formula	space group	theory	energy above hull [meV/atom]	cohesive energy [eV/atom]	density [g/cm³]
KMoO3F	P21/m, #11	DFT-r2SCAN	6	5.07	3.52